formula, symmetry, method, remark, result
AgCuSn2S4, Fmm2, DFT-r2SCAN, -, interband contribution to ε2 at 3 eV 3.4; interband contribution to ε2 at 5 eV 8.7
GaN, -, DFT-r2SCAN, -, "r2SCAN-BTE phonon thermal conductivity at 300 K, maximised over all directions 231.60 W m-1 K-1"
SrMg2Ga, Cmcm, DFT-r2SCAN, -, bare Drude plasma energy 3.64 eV; lowest bare plasma energy over all polarisations 3.30 eV; ħω of the lowest plasmon 10.86 eV; quasi-static Q_LSPR (−ε1/ε2) at 633 nm 0.23; solar-weighted absorptance of an optically thick sample 38 %; visible transmittance T_vis at a film thickness of 10 nm 18 %
ScMnPt2, Pmmm, DFT-r2SCAN, -, Sc 3d projected DOS at the Fermi level (states/eV per Sc atom) 0.31; Mn 3d projected DOS at the Fermi level (states/eV per Mn atom) 0.22; Pt 5d projected DOS at the Fermi level (states/eV per Pt atom) 0.15
"film of largely disordered AuZr on HfO2, with 4.5 O/nm² at the interface", -, DFT-r2SCAN, a learned potential made the glass, vacuum WF of the gate electrode with the dielectric removed 4.309 eV
NbP2S6, P1, r2SCAN+rVV10, -, average phonon frequency of the Nb atoms 160 cm-1; average phonon frequency of the P atoms 403 cm-1; average phonon frequency of the S atoms 245 cm-1
Co2Mn3Ti(PO4)6, P1, r2SCAN+U, -, number of 3d electrons per cobalt atom in filled states 7.1; occupied Co 3d band center relative to the valence band maximum -3.14 eV; number of 3d electrons per manganese atom in filled states 4.8; occupied Mn 3d band center relative to the valence band maximum -4.16 eV; number of 3d electrons per titanium atom in filled states 1.9; occupied Ti 3d band center relative to the valence band maximum -4.92 eV
Tl3PuSb2Se6, C2/m, r2SCAN+rVV10, -, site-resolved magnetic moment (Pu) 4.83 μ_B
RhPtBi4, P21/c, r2SCAN+rVV10, -, first-neighbor distance r(Rh–Bi) 2.72 Å; first-neighbor distance r(Pt–Bi) 2.78 Å
HfTiZnAl, P4mm, DFT-r2SCAN, -, electric field gradient (EFG) Vzz at aluminum nuclei -2.27 ×10²¹ V/m²; asymmetry parameter η of the Al EFG tensor 0.00; absolute value of eQV_zz/h at the aluminum nucleus 8.06 MHz; highest ν_NQR(Al) 2.42 MHz
La2IrCu, Amm2, DFT-r2SCAN, -, ωp 4.58 eV; root mean square (RMS) electron velocity on the Fermi surface 4.85 ×10⁵ m/s; product of electrical resistivity ρ and carrier mean free path λ 12.0 ×10⁻¹⁶ Ω m²; min. plasma freq. 3.89 eV; max. plasma freq. 5.23 eV; ρ0λ along the best axis 9.17 ×10⁻¹⁶ Ω m²
Mg2ZnS3, Cc, DFT-r2SCAN, -, density 2.70 g/cm^3; formation energy with respect to competing phases 29 meV atom⁻¹; crystal binding energy relative to isolated atoms 3.70 eV per atom